* Al4Si2C5 [P21/c]: HSEsol net magnetic moment 0.00 μB/formula unit
* LaTa3W3MoS14 [P-6]: r²SCAN+rVV10 net magnetic moment 0.00 μB/formula unit
* rhombohedral copper chromium disulfide [R3m, no. 160]: DFT-HSE06 (remark: other calculations of this phase find no net moment) net magnetic moment 3.0 μB/formula unit
* Zr2TiO6 [Fddd]: DFT-r2SCAN net magnetic moment 0.00 μB/formula unit
* rhombohedral Mn3Sn2Se2 (manganese tin selenide) [R-3m, no. 166]: GAM net magnetic moment 7.77 μB/formula unit
* orthorhombic La2RhIr intermetallic [Amm2, no. 38]: DFT-r2SCAN net magnetic moment 0.00 μB/formula unit
* hexagonal Co2NiGe2 (cobalt nickel germanide) [P-6m2, no. 187]: DFT-r2SCAN net magnetic moment 0.00 μB/formula unit
* Cd2ZnSe3 [Imm2]: HSE06+D3 net magnetic moment 0.00 μB/formula unit
* NiPt6Zn2 [I4/mmm]: DFT-r2SCAN (remark: the magnetic order is undecided) net magnetic moment 1.78 μB/formula unit
* Mn6GaPdN2 [Fm-3m]: DFT (LDA) (remark: another spin order may be lower) net magnetic moment 1.60 μB/formula unit
* Cs2LaReN4 [P21]: DFT-r2SCAN net magnetic moment 0.00 μB/formula unit
* rhombohedral PuWO6 (plutonium tungsten oxide) [R-3, no. 148]: r²SCAN+U net magnetic moment 0.00 μB/formula unit
* tetragonal BiZr2O2 (bismuth zirconium oxide) [I4/mmm, no. 139]: DFT-r2SCAN net magnetic moment 0.00 μB/formula unit
* ZrRh6Si4 [P-6m2]: DFT-r2SCAN net magnetic moment 0.00 μB/formula unit
* CsTlMnCl4Br2 [I-4m2]: DFT-PBEsol (remark: another spin order may be lower) net magnetic moment 3.00 μB/formula unit
* monoclinic BaCr(PO4)2 [C2/m, no. 12]: DFT-r2SCAN net magnetic moment 0.00 μB/formula unit
* cubic YCu3Cr4O12 (yttrium copper chromium oxide) [Im-3, no. 204]: r²SCAN+U net magnetic moment 6.0 μB/formula unit
* tetragonal Ca2Sb (calcium antimonide) [I4/mmm, no. 139]: r²SCANh net magnetic moment 0.00 μB/formula unit
* Cs(NO3)2 [C2/c]: DFT-r2SCAN (remark: the magnetic order is undecided) net magnetic moment 1.00 μB/formula unit
* monoclinic Li6NICl2 [C2/m, no. 12]: DFT-HSE06 net magnetic moment 0.00 μB/formula unit
* tetragonal Ag6MgS4 (silver magnesium sulfide) [P42/nmc, no. 137]: r²SCAN+rVV10 net magnetic moment 0.00 μB/formula unit
* Pb3BiNiNb3O13 [Pc]: DFT-r2SCAN net magnetic moment 0.00 μB/formula unit
* orthorhombic CoSeS [Pmn21, no. 31]: DFT-r2SCAN net magnetic moment 1.00 μB/formula unit
* SmRh2B2C [I4/mmm]: DFT-HSE06 (remark: other calculations of this phase find no net moment) net magnetic moment 5.12 μB/formula unit